Computed values

- MoCoAs (Pnma, orthorhombic): DFT (r2SCAN) density ρ 9.58 g/cm^3, energy relative to the most stable decomposition products 94 meV atom⁻¹, cohesive energy Ec 4.53 eV/atom, electronic density of states at the Fermi level N(EF) 0.27 per eV per atom
- Mg₂Ag₅Cd₅ (C2/m, monoclinic): DFT (r2SCAN) density ρ 8.45 g/cm^3, energy relative to the most stable decomposition products 19 meV atom⁻¹, cohesive energy Ec 2.03 eV/atom, electronic density of states at the Fermi level N(EF) 0.26 per eV per atom
- PaTe₂ (P-3m1, trigonal): r2SCAN+rVV10 density ρ 7.00 g/cm^3, energy relative to the most stable decomposition products 74 meV atom⁻¹, cohesive energy Ec 4.93 eV/atom
- Mg₂GeSiN₄ (Pmn2₁, orthorhombic): DFT (r2SCAN) density ρ 3.83 g/cm^3, energy relative to the most stable decomposition products 55 meV atom⁻¹, cohesive energy Ec 4.89 eV/atom
- glassy Fe₀.₇₁Si₀.₀₈B₀.₂₁: DFT (r2SCAN) (remark: a learned potential made the glass) density ρ 7.01 g/cm^3
- Si₀.₉₂P₀.₀₈O₂.₀₄ glass: r2SCAN+rVV10 (remark: a learned potential made the glass) density ρ 2.21 g/cm^3
- BaVO3 (Pm-3m): DFT (r2SCAN) density ρ 6.44 g/cm^3, energy relative to the most stable decomposition products 79 meV atom⁻¹, cohesive energy Ec 6.00 eV/atom, electronic density of states at the Fermi level N(EF) 0.30 per eV per atom
- BaYCu₁₁O₈ (P222₁, orthorhombic): r2SCAN+U density ρ 5.96 g/cm^3, energy relative to the most stable decomposition products 44 meV atom⁻¹
- Hg₄SiSe₆ (C222, orthorhombic): r2SCAN+rVV10 density ρ 7.06 g/cm^3, energy relative to the most stable decomposition products 25 meV atom⁻¹, cohesive energy Ec 2.47 eV/atom
- Pb2CdS3 (P-3m1): r2SCAN+rVV10 density ρ 7.18 g/cm^3, energy relative to the most stable decomposition products 30 meV atom⁻¹, cohesive energy Ec 3.47 eV/atom
- B₅PN₂Sb₂ (I-4m2, tetragonal): DFT (r2SCAN) density ρ 5.197 g/cm^3, average nearest-neighbour interatomic distance 1.900 Å, unit cell dimension a 3.179 Å, c 22.55 Å, mean bond length between the N site and its 4 nearest neighbours 1.781 Å
- silicon tantalum aluminum yttrium oxynitride glass (Ta/(Si+Ta+Al+Y) = 0.38, Al/(Si+Ta+Al+Y) = 0.17, Y/(Si+Ta+Al+Y) = 0.06, N/(N+O) = 0.17): a learned potential density ρ 4.780 g/cm^3, number of atoms per unit volume 70.128 atoms/nm³, mean coordination number (CN) of cations 4.663
- K₁₀Cd₄Si₄O₁₇ (R3c, rhombohedral): r2SCAN+rVV10 density ρ 3.58 g/cm^3, energy relative to the most stable decomposition products 69 meV atom⁻¹, cohesive energy Ec 4.50 eV/atom
- CuZn₂O₃ (P6₃/mmc, hexagonal): DFT (r2SCAN) density ρ 6.03 g/cm^3, energy relative to the most stable decomposition products 124 meV atom⁻¹, cohesive energy Ec 3.78 eV/atom, electronic density of states at the Fermi level N(EF) 0.18 per eV per atom
- GaSn3As5 (P1): r2SCAN+rVV10 density ρ 5.59 g/cm^3, energy relative to the most stable decomposition products 30 meV atom⁻¹, cohesive energy Ec 3.33 eV/atom
- PrSn₂ (Cmmm, orthorhombic): DFT (r2SCAN) density ρ 7.13 g/cm^3, energy relative to the most stable decomposition products 71 meV atom⁻¹, electronic density of states at the Fermi level N(EF) 0.35 per eV per atom
- Cd₂Pb₂S₂SeTe (Amm2, orthorhombic): DFT (r2SCAN) density ρ 5.957 g/cm^3, average nearest-neighbour interatomic distance 2.700 Å, unit cell dimension a 4.399 Å, lattice constant b 9.776 Å, c 11.79 Å, mean bond length between the Pb site and its 4 nearest neighbours 2.945 Å
- Si₀.₆₅Zn₀.₁₇Al₀.₁B₀.₀₈O₁.₇₄ glass: r2SCAN+rVV10 (remark: a learned potential made the glass) density ρ 2.600 g/cm^3, E-modulus 60.061 GPa, cation coordination number (mean) 3.877, avg. bond length 1.680 Å, energy of formation ΔEf -2.757 eV/atom
- ScZrTcRu (F-43m, cubic): DFT (PBEsol) density ρ 8.42 g/cm^3, energy relative to the most stable decomposition products 77 meV atom⁻¹, electronic density of states at the Fermi level N(EF) 1.22 per eV per atom
- CuGe2N3 (Cmc21), no spin: DFT (r2SCAN) density ρ 6.19 g/cm^3, cohesive energy Ec 4.36 eV/atom
- silicon magnesium oxynitride glass (Mg/(Si+Mg) = 0.18, N/(N+O) = 0.38): a learned potential density ρ 2.661 g/cm^3, number of atoms per unit volume 79.922 atoms/nm³, mean coordination number (CN) of cations 4.106
- Ge₀.₂₄As₀.₁₄Sb₀.₀₆Te₀.₅₆ glass: r2SCAN+rVV10 (remark: a learned potential made the glass) density ρ 5.345 g/cm^3, E-modulus 22.262 GPa, mean coordination number (MCN) 2.720, avg. bond length 2.663 Å, energy of formation ΔEf 0.055 eV/atom
- Al₀.₇₈Si₀.₂₂O₁.₆₁ glass: r2SCAN+rVV10 (remark: a learned potential made the glass) density ρ 3.03 g/cm^3
- NaWO3 (R-3c): DFT (r2SCAN) density ρ 7.34 g/cm^3, energy relative to the most stable decomposition products 3 meV atom⁻¹, cohesive energy Ec 5.80 eV/atom, electronic density of states at the Fermi level N(EF) 0.20 per eV per atom
- Ag₂CuNTe₄ (P-42₁m, tetragonal): DFT (r2SCAN) density ρ 6.524 g/cm^3, average nearest-neighbour interatomic distance 2.409 Å, unit cell dimension a 6.226 Å, c 10.55 Å
- Ba2Au3P3 (Immm): DFT (r2SCAN) density ρ 8.649 g/cm^3, average nearest-neighbour interatomic distance 2.685 Å, unit cell dimension a 4.468 Å, lattice constant b 4.503 Å, c 36.59 Å, average distance from the Au site to its first coordination shell 2.671 Å
- U₈TiMo₂Ru (Pmmm, orthorhombic): DFT (LDA) density ρ 18.22 g/cm^3, energy relative to the most stable decomposition products 57 meV atom⁻¹, electronic density of states at the Fermi level N(EF) 1.17 per eV per atom
- LiBe₄BN₄ (R-3m, rhombohedral): DFT (r2SCAN) density ρ 2.41 g/cm^3, energy relative to the most stable decomposition products 135 meV atom⁻¹, cohesive energy Ec 5.27 eV/atom
- CaNi₃B (Pm-3m, cubic): DFT (r2SCAN) density ρ 6.01 g/cm^3, energy relative to the most stable decomposition products 142 meV atom⁻¹, cohesive energy Ec 4.63 eV/atom, electronic density of states at the Fermi level N(EF) 0.46 per eV per atom
- Ge₀.₀₉Si₀.₃₂Se₀.₅₉ glass: r2SCAN+rVV10 (remark: a learned potential made the glass) density ρ 3.496 g/cm^3, E-modulus 18.505 GPa, mean coordination number (MCN) 2.800, avg. bond length 2.340 Å, energy of formation ΔEf -0.301 eV/atom
- WN2 (P-6m2): DFT (r2SCAN) density ρ 12.32 g/cm^3, cohesive energy Ec 6.21 eV/atom [experimental value: WN2 (phase not stated): density 7.7 g/cm³ (298 K)]
- Cr₃Ir₇ (Amm2, orthorhombic): DFT (r2SCAN) density ρ 18.18 g/cm^3, energy relative to the most stable decomposition products 61 meV atom⁻¹, cohesive energy Ec 6.22 eV/atom, electronic density of states at the Fermi level N(EF) 0.60 per eV per atom